DFT results

HSE run on Ra₂UZrO₆ (Fm3̄m, No. 225) finished: calculated least direct gap = 2.33 eV
r²SCAN run on La₈Ge₅As (I4̄, No. 82) finished: mean Bader basin volume (La) = 24.9 Å³, mean Bader basin volume (Ge) = 35.4 Å³, mean Bader basin volume (As) = 34.7 Å³
r²SCAN run on sodium metathioborate (NaBS₂) (R3̄c, No. 167), (0001) face, NaBS₂ termination above NaBS₂ finished: surface energy = 0.2 J/m2
HSE12s+SOC run on Cu₂HgSiS₃Se (Cm, No. 8), (010) face, 3.9 Å film finished: surface electron affinity = 4.2 eV
r²SCAN run on Lu₄MnS₇ (Cm, No. 8) finished: energy above hull = 48 meV/atom, cohesive energy = 5.51 eV/atom, density = 6.50 g/cm³
GGA-PBEsol run on YPt₄GaAl₂ (R3̄m, No. 166), Ga-site Si, 1 in 4 finished: density of states within about 0.4 eV of the Fermi level = 0.257 states/eV per atom
r2SCAN shifted to the HSE06 gap + spin-orbit coupling run on Ba3Bi2O (Pbam) finished: refractive index at long wavelengths = 3.30, electronic permittivity = 10.9, refractive index at 589 nm = 2.99, birefringence at long wavelengths = 0.704, birefringence at 589 nm = 0.391, onset of direct absorption at 1 per μm = 0.60 eV
r2SCAN+U+rVV10 run on Ni₅(TeO₃)₄Br₂ (C2/c, No. 15) finished: net moment = 0.0 μB/atom